monoclinic BaPd(SO4)2 (C2/m, monoclinic); r²SCAN + SOC (remark: The undoped crystal's own electrons and holes change the coefficient by 10 μV/K or more up to 10¹⁸ per cm³ at 900 K, and the second set's often at heavier doping and lower temperature too. Those values hang on the gap, and on giving electrons and holes the same relaxation time. r2SCAN usually makes a gap too narrow. HSE06 gives these bands a gap of 3.32 eV; The holes are so heavy that they may hop rather than move in bands, which the calculation assumes); σ/τ (undoped, best-conducting axis, 900 K) 0.0031 ×10¹⁸ per Ω m s; second-largest principal value of intrinsic σ/τ at 900 K 2.3e-05 ×10¹⁸ per Ω m s; intrinsic conductivity per relaxation time σ/τ at 900 K along the least conductive axis 4.3e-06 ×10¹⁸ per Ω m s
cubic Be4B6O13 (I-43m, cubic), ion: Cu, by: interstitial, directions: 1; r²SCAN (on a learned potential's structures, which DFT didn't relax again where its forces were small, with any size correction from that potential's own relaxations); lowest energy barrier for long-range migration of interstitial Cu 4.53 eV
Fe2TiO5 (C2/c); r2SCAN; shear modulus 87 GPa; modulus of elasticity 228 GPa
Rb5SbO4Cl2 (Amm2); r²SCAN+rVV10; V/N 25.6 A^3/atom
orthorhombic MgHg2Se3 (Imm2, orthorhombic); HSE06; calculated direct band gap 0.93 eV; calculated band-gap energy (incl. SOC) 0.83 eV; mass per unit volume 6.46 g/cc; E_compound − E_competing phases 10 meV per atom
ε-GaSe (0001) grown on Ca2SnO4 (010); r²SCAN+rVV10; ideal work of separation (W_sep) 0.394 J/m²; shortest interatomic distance across the interface 3.06 angstrom; interfacial dipole energy 0.289 eV
monoclinic Ba4RhAg2 (C2/m, monoclinic); r2SCAN (remark: metallic, and in good metals electrons carry most of the heat); B/G ratio 2.14; longitudinal sound velocity 2.47 km s⁻¹; speed of sound (transverse waves) 1.33 km s⁻¹; mean sound velocity vm 1.48 km s⁻¹; Debye temperature 130 K; theoretical minimum κL 0.25 W m⁻¹ K⁻¹
Pb4CdSe5 (R-3m); r2SCAN; V/N 28.1 A^3/atom
orthorhombic La3Rh4Sb4 (Immm, orthorhombic); r2SCAN; absorption cross section per unit volume of a small sphere in water from 400 to 700 nm 15 μm²/μm³; absorption cross section per unit volume of a small sphere in water from 700 to 1350 nm 5.5 μm²/μm³
orthorhombic GaAlP2S8 (P222, orthorhombic), mobile holes (h⁺); r²SCAN + SOC; thermoelectric power at 900 K and a carrier density of 1e+18 cm⁻³ 732 uV/K; thermoelectric power at 900 K and a carrier density of 1e+19 cm⁻³ 533 uV/K; thermoelectric power at 900 K and a carrier density of 1e+20 cm⁻³ 336 uV/K; thermoelectric power at 900 K and a carrier density of 1e+21 cm⁻³ 146 uV/K
hexagonal Hf3Ta2Si3B (P63/mcm, hexagonal), (21-30) surface; r2SCAN; WF 4.45 eV
SrMg2MnSe4 (Cmcm); r2SCAN (remark: has imaginary modes); most negative vibrational frequency of the lattice -45 cm⁻¹; maximum phonon wavenumber 291 cm⁻¹; frequency of the highest longitudinal optical (LO) mode at the Γ point 290 cm⁻¹
tetragonal Ce2PbH2 (I4/mmm, tetragonal); r2SCAN; solar absorptivity of the opaque material 50 %; luminous transmittance of a 10 nm thick film 24 %; spectral width of the hyperbolic regime 0.00 eV; avg. Im ε_inter for λ from 800 to 2500 nm 24
D022 vanadium trialuminide, (110) biaxial strain, ε = +1%; MACE-MPA-0 (machine-learned potential); min. optical phonon freq. at Γ (imag. as negative) 186.6 cm⁻¹
orthorhombic BaCeCuTeS2 (Cmcm, orthorhombic); HSE06; calculated direct band gap 1.74 eV
orthorhombic PbUO2(SeO3)2 (Pmc21, orthorhombic), nitrogen dopant on an oxygen site (N_O), 4c position, (x, y, z) = (0.35, 0.35, 0.61), growth chemical potentials minimizing the defect's E_form; r²SCAN with HSE06 band edges; defect formation energy ΔHD,q (q = +3, EF = EV) 0.76 eV; defect formation energy ΔHD,q (q = 0, EF = EV) 4.20 eV; defect formation energy ΔHD,q (q = -1, EF = EV) 5.61 eV
tetragonal La2VZnN (P4/mmm, tetragonal); r²SCAN + SOC; V orbital moment for magnetization along the c axis -0.042 Bohr magnetons; orbital moment μL of V for spins parallel to the a axis -0.028 Bohr magnetons
tetragonal CsTlRuBr6 (I-4m2, tetragonal); PBEsol; V/N 30.1 A^3/atom
orthorhombic Sc4Bi3Te (Cmmm, orthorhombic); PBEsol + SOC; plasma frequency 3.4 eV; root-mean-square Fermi velocity 0.56 ×10⁶ m/s; density of states at the Fermi level for both spins 0.37 per eV per atom; electron-phonon interaction constant λel-ph 0.22; electron-phonon coupling parameter for transport 0.27; phonon energy at which the cumulative transport electron-phonon coupling reaches half its total 20 meV
rhombohedral Cd5SeS4 (R3m, rhombohedral), terbium dopant on a cadmium site (Tb_Cd), site at 0 0 0.8, multiplicity 3, Wyckoff letter a; r²SCAN+rVV10 with HSE06 band edges (remark: further charges may be stable; 4f levels left out); charge-state transition level (+/0) referenced to the VBM 1.69 eV; charge-state transition level (+/0) under the CBM 0.02 eV
triclinic C32H24Cl2Cu2N4O6 (P-1, triclinic); HSE06; calculated E_gap 3.56 eV
SrZnGa2Sn (Imm2); r2SCAN; average Bader volume of Sr 20.1 Å^3; average Bader volume of Zn 19.7 Å^3; average Bader volume of Ga 22.9 Å^3; average Bader volume of Sn 28.1 Å^3
HgZn2Te3 (Cc), (010) surface; r²SCAN+rVV10; γ_surf 0.35 J/m²
rhombohedral Ni2CoTeO6 (R3, rhombohedral); r²SCAN+U; r.m.s. amplitude of thermal vibration of O along the c-axis at T = 298 K 0.075 angstrom; rms displacement of O perpendicular to c at 298 K 0.069 angstrom
RbHoO2 (10-14) on top of Lu2WO6 (001); r²SCAN+rVV10 with HSE06 band edges (remark: 4f levels left out); VBM of the film relative to the substrate -0.01 eV; CBM of the film relative to the substrate 0.31 eV
monoclinic Pt7In3 (C2/m, monoclinic); r2SCAN; lattice parameter a 14.58 angstrom; lattice parameter b 4.081 angstrom; unit-cell parameter c 5.723 angstrom; mass per unit volume 17.15 g/cc; average nearest-neighbor distance 2.797 angstrom; lattice angle β of the conventional cell 103.5 degrees
tetragonal InGa2P2As (I-4m2, tetragonal), under 1 GPa pressure; vdW-DF3-opt2; calculated direct gap Eg,dir 0.648 eV
orthorhombic antimony selenobromide (SbSeBr) (Pnma, orthorhombic); r²SCAN+rVV10; principal EFG component Vzz at the Sb site -20.2 ×10²¹ V/m²; η of the EFG at Sb 0.12; magnitude of e²qQ/h at the Sb site 266 MHz; highest pure quadrupole resonance frequency of antimony 79.5 MHz; principal EFG component Vzz at the Se site 12.8 ×10²¹ V/m²; η of the EFG at Se 0.64
tetragonal ScHfP2 (P4/mmm, tetragonal); HSE06; density of electronic states g(E) within roughly 0.2 eV on either side of the Fermi level 0.244 states/eV per atom; average vF 9.689 10⁵ m/s
CuPd(110) on BaF2(111) (fluorite structure); r²SCAN+rVV10 with HSE06 band edges; φBn 3.74 eV
orthorhombic Sr2Sc2InGa (Imma, orthorhombic); PBEsol; V/N 29.5 A^3/atom
tetragonal B2AsP (P-4m2, tetragonal), hydrogen interstitial (H_i), at the allowed chemical potentials that minimize its formation energy; r²SCAN with HSE06 band edges; defect formation energy ΔHD,q (q = +1, EF = EV) 2.33 eV; defect formation energy ΔHD,q (q = 0, EF = EV) 3.00 eV; defect formation energy ΔHD,q (q = -1, EF = EV) 4.59 eV